DFT results

Q: What does r2SCAN give for intermetallic LaNi$_{5}$Al$_{7}$ [Imm2]?
A: The number of electrons in occupied 3p states per Al atom is 2.3 and the Al 3p-band center vs. E$_{F}$ (occupied states) is -3.75 eV.

Q: What does r2SCAN give for the (121) face of thallium nickel oxide TlNiO$_{3}$ [Pnma] (O-terminated, with 3 O beneath)?
A: The μ$_{loc}$ (topmost Ni atoms) is 0.85 Bohr magnetons.

Task: estimate the HSE06 result for BaSrCoF6 [P-31c].
Answer: calculated smallest valence-to-conduction band separation at the same k-point 5.25 eV

Task: estimate the HSE06 result for the strontium lanthanum scandium oxide SrLaScO$_{4}$ [I4mm].
Answer: calculated energy gap 4.84 eV

Task: estimate the r2SCAN result for the titanium cobalt sulfide Ti$_{3}$CoS$_{6}$ [R-3].
Answer: volume per atom 16.5 A^3/atom

Task: estimate the r2SCAN+rVV10 result for MgIn12Bi6 [R-3m].
Answer: CIELAB lightness L* 90, CIE 1976 a* coordinate 0.00, colour coordinate b* 2 and C* (CIELAB color) 2

Q: What does r2SCAN give for a hexagonal SnMn$_{3}$(10-10) slab (MnSn-terminated, with 2 Mn beneath)?
A: The workfunction is 4.41 eV.

Task: estimate the r2SCAN result for the scandium iron silicide ScFe$_{2}$Si$_{2}$ [I4/mmm].
Answer: Curie point 975 K, magnetic transition temperature (MFA) 1650 K, Curie–Weiss temperature 1650 K and magnon bandwidth W 793 meV

Task: estimate the r2SCAN with independent particles and HSE06's gap result for MgCa$_{2}$BaSi$_{2}$O$_{8}$ [P-3] (gap: HSE06, wavelength: 193, thickness: 500).
Answer: variation of the optical absorption onset with polarisation 0.50 eV, α at λ = 193 nm 0.00 per μm, photovoltaic efficiency limit for an absorber thickness of 500 nm 0.0 %, high-frequency dielectric constant ε$_{∞}$ in the independent-particle approximation 3.04 and V-number 60.6

Q: What does HSE06+D3 give for C$_{6}$H$_{14}$N$_{4}$O$_{6}$ [P2$_{1}$/c] (+4.5% biaxial strain in the (100) plane, other dimensions held)?
A: The calculated energy gap is 4.82 eV.

Q: What does HISS give for ZnCd$_{2}$SeTe$_{2}$ [Cmc2$_{1}$]?
A: The calculated energy gap is 2.09 eV.

Task: estimate the r2SCAN+rVV10 result for C9H6N2O2S [P-1].
Answer: mean Bader basin volume V$_{Bader}$ of C 9.2 Å^3, mean Bader basin volume V$_{Bader}$ of H 5.7 Å^3, mean Bader basin volume V$_{Bader}$ of O 18.3 Å^3, mean Bader basin volume V$_{Bader}$ of N 14.0 Å^3 and mean Bader basin volume V$_{Bader}$ of S 23.3 Å^3

Q: What does r2SCAN with hybrid band edges give for a-Ge$_{2}$Y$_{2}$O$_{7}$/4H-SiC (remark: a learned potential made the glass)?
A: The valence band discontinuity (barrier for holes from 4H-SiC into Ge$_{2}$Y$_{2}$O$_{7}$) is 2.686 eV.

Q: What does r2SCAN give for intermetallic TaMoIr$_{6}$ [P4/mmm]?
A: The number of electrons in occupied 5d states per Ta atom is 3.9, the Ta 5d-band center vs. E$_{F}$ (occupied states) is -4.14 eV, the number of electrons in occupied 4d states per Mo atom is 5.1, the Mo 4d-band center vs. E$_{F}$ (occupied states) is -4.03 eV, the number of electrons in occupied 5d states per Ir atom is 7.8 and the Ir 5d-band center vs. E$_{F}$ (occupied states) is -3.96 eV.

Task: estimate the r2SCAN0 result for the magnesium hafnium oxide MgHfO$_{3}$ [R3c].
Answer: calculated smallest valence-to-conduction band separation at the same k-point 8.19 eV, calculated E$_{g}$^SOC 8.14 eV, mass per unit volume 7.43 g/cm3 and decomposition energy ΔE$_{d}$ (compound minus competing phases) 38 meV atom⁻¹

Task: estimate the r2SCAN+rVV10 result for a-Al$_{24.5}$Si$_{17.7}$O$_{28.9}$N$_{28.9}$ (remark: a learned potential made the glass; this method failed its lab check; its conductivities tend to be low).
Answer: AF thermal conductivity at 600 K 1.67 W/m·K